SrAg$_2$Si$_2$ (I4/mmm); DFT (r2SCAN); elastic constant (C11): 137 GPa; elastic constant (C12): 34.0 GPa; elastic constant (C13): 54.8 GPa; elastic constant (C33): 142 GPa; elastic constant (C44): 53.9 GPa; elastic constant (C66): 37.2 GPa
Mg$_2$Pt$_9$Bi (P4/mmm); DFT (r2SCAN); elastic constant (C11): 278 GPa; elastic constant (C12): 167 GPa; elastic constant (C13): 158 GPa; elastic constant (C33): 266 GPa; elastic constant (C44): 65.2 GPa; elastic constant (C66): 96.6 GPa
BiCrAsO$_6$ (C2); r²SCAN+U and HSE06; elastic constant (C11): 321 GPa; elastic constant (C12): 126 GPa; elastic constant (C13): 97.5 GPa; elastic constant (C22): 308 GPa; elastic constant (C23): 92.8 GPa; elastic constant (C33): 199 GPa
Ti$_3$MoMn$_2$ (P4/mmm); DFT (r2SCAN); elastic constant (C11): 152 GPa; elastic constant (C12): 66.0 GPa; elastic constant (C13): 73.4 GPa; elastic constant (C33): 189 GPa; elastic constant (C44): 24.1 GPa; elastic constant (C66): 51.2 GPa
RbVO$_2$(SO$_4$) (P2$_1$2$_1$2$_1$); DFT (r2SCAN); elastic constant (C11): 55.6 GPa; elastic constant (C12): 19.4 GPa; elastic constant (C13): 23.4 GPa; elastic constant (C22): 29.7 GPa; elastic constant (C23): 24.3 GPa; elastic constant (C33): 32.6 GPa
Ir$_2$SnSi (Pmmn); DFT (r2SCAN); elastic constant (C44): 60.0 GPa; elastic constant (C55): 71.1 GPa; elastic constant (C66): 111 GPa
Ag$_3$CrF$_7$ (Cm); r²SCAN+U; elastic constant (C46): 0.6 GPa
CuH$_3$IO$_6$·H$_2$O (P2$_1$2$_1$2$_1$); r²SCAN+rVV10; elastic constant (C44): 31.6 GPa; elastic constant (C55): 41.9 GPa; elastic constant (C66): 20.5 GPa
Cu$_6$TiMoSe$_8$ (P$\bar{4}$2m); DFT (r2SCAN); elastic constant (C11): 79.1 GPa; elastic constant (C12): 18.7 GPa; elastic constant (C13): 17.9 GPa; elastic constant (C33): 81.3 GPa; elastic constant (C44): 19.5 GPa; elastic constant (C66): 21.3 GPa
C$_{22}$H$_{18}$Cl$_2$N$_2$Pd (P$\bar{1}$); r²SCAN+rVV10; elastic constant (C11): 14.7 GPa; elastic constant (C12): 5.5 GPa; elastic constant (C13): 5.5 GPa; elastic constant (C22): 25.7 GPa; elastic constant (C23): 6.5 GPa; elastic constant (C33): 31.4 GPa
Ba$_3$Pt$_2$As$_4$ (C2/m); r²SCAN+rVV10; elastic constant (C11): 99.6 GPa; elastic constant (C12): 52.5 GPa; elastic constant (C13): 36.4 GPa; elastic constant (C22): 125 GPa; elastic constant (C23): 46.5 GPa; elastic constant (C33): 118 GPa
Y2Ag2SeS3 (Cm); DFT (r2SCAN); elastic constant (C11): 126 GPa; elastic constant (C12): 35.3 GPa; elastic constant (C13): 50.8 GPa; elastic constant (C22): 127 GPa; elastic constant (C23): 46.7 GPa; elastic constant (C33): 95.8 GPa
CsC$_2$O$_2$ (C2/m); DFT (r2SCAN); elastic constant (C46): -2.6 GPa
Er(IO$_3$)$_3$ (P2$_1$/c); DFT (r2SCAN); elastic constant (C11): 96.1 GPa; elastic constant (C12): 2.5 GPa; elastic constant (C13): 12.2 GPa; elastic constant (C22): 26.5 GPa; elastic constant (C23): 10.9 GPa; elastic constant (C33): 55.2 GPa
Sr$_2$Sb$_2$O$_2$S$_3$ (C2/m); DFT (r2SCAN); elastic constant (C46): -0.8 GPa
Rh7Bi4S4 (C2/m); DFT (r2SCAN); elastic constant (C46): -5.6 GPa
monoclinic KClO$_3$; DFT (r2SCAN); elastic constant (C44): 7.0 GPa; elastic constant (C55): 8.6 GPa; elastic constant (C66): 17.5 GPa; elastic constant (C15): 2.7 GPa; elastic constant (C25): 0.7 GPa; elastic constant (C35): 6.3 GPa
Na$_5$Hf$_2$F$_{13}$ (C2/m); DFT (r2SCAN); elastic constant (C44): 17.6 GPa; elastic constant (C55): 29.9 GPa; elastic constant (C66): 16.5 GPa; elastic constant (C15): 5.9 GPa; elastic constant (C25): 1.4 GPa; elastic constant (C35): 0.6 GPa
HfO<sub>9</sub>Si<sub>3</sub>Sr (P-6c2, no. 188); DFT (r2SCAN); elastic constant (C11): 175 GPa; elastic constant (C12): 65.4 GPa; elastic constant (C13): 84.4 GPa; elastic constant (C33): 214 GPa; elastic constant (C44): 53.9 GPa
Mg$_5$MnS$_6$ (C2/m); DFT (r2SCAN); elastic constant (C11): 156 GPa; elastic constant (C12): 44.0 GPa; elastic constant (C13): 42.3 GPa; elastic constant (C22): 156 GPa; elastic constant (C23): 42.3 GPa; elastic constant (C33): 158 GPa
Ba$_4$Bi$_2$P (C2/m); r²SCAN+rVV10; elastic constant (C44): 22.2 GPa; elastic constant (C55): 20.5 GPa; elastic constant (C66): 20.6 GPa; elastic constant (C15): 2.1 GPa; elastic constant (C25): -2.6 GPa; elastic constant (C35): 0.5 GPa
Ca$_8$Fe$_5$W$_3$O$_{24}$ (P$\bar{1}$); r²SCAN+U; elastic constant (C45): -7.5 GPa; elastic constant (C46): 2.5 GPa; elastic constant (C56): 2.2 GPa
Ag2NiGaF8 (P2/m); r²SCAN+U; elastic constant (C46): 14.5 GPa
SrB$_2$Se$_6$ (Cmc2$_1$); r²SCAN+rVV10; elastic constant (C44): 7.0 GPa; elastic constant (C55): 5.1 GPa; elastic constant (C66): 29.8 GPa
Al$_2$VCl$_8$ (C2/c); r²SCAN+U+rVV10; elastic constant (C46): -3.6 GPa
Pd5AlSe (P4/mmm); DFT (r2SCAN); elastic constant (C11): 188 GPa; elastic constant (C12): 129 GPa; elastic constant (C13): 130 GPa; elastic constant (C33): 185 GPa; elastic constant (C44): 62.2 GPa; elastic constant (C66): 56.0 GPa
Y3Zn2Ge4 (C2/m); DFT (r2SCAN); elastic constant (C44): 42.2 GPa; elastic constant (C55): 35.1 GPa; elastic constant (C66): 65.0 GPa; elastic constant (C15): 2.5 GPa; elastic constant (C25): -2.8 GPa; elastic constant (C35): -0.5 GPa
Zr3O3N2 (Cmc21); DFT (r2SCAN); elastic constant (C44): 88.0 GPa; elastic constant (C55): 88.1 GPa; elastic constant (C66): 32.7 GPa
BaSr$_5$Ga$_4$ (C2/m); DFT (r2SCAN); elastic constant (C44): 16.7 GPa; elastic constant (C55): 8.5 GPa; elastic constant (C66): 10.5 GPa; elastic constant (C15): 2.5 GPa; elastic constant (C25): -1.1 GPa; elastic constant (C35): 0.4 GPa
Bi$_3$TiSbO$_9$ (P2$_1$); DFT (r2SCAN); elastic constant (C46): 3.0 GPa
C$_2$H$_3$N$_3$O$_5$SZn$_2$ (Pnma); r²SCAN+rVV10; elastic constant (C11): 66.2 GPa; elastic constant (C12): 31.7 GPa; elastic constant (C13): 43.0 GPa; elastic constant (C22): 109 GPa; elastic constant (C23): 49.6 GPa; elastic constant (C33): 105 GPa
Co$_2$Ni$_5$Pt$_5$ (C2/m); DFT (r2SCAN); elastic constant (C44): 123 GPa; elastic constant (C55): 107 GPa; elastic constant (C66): 141 GPa; elastic constant (C15): 3.2 GPa; elastic constant (C25): -2.2 GPa; elastic constant (C35): 2.9 GPa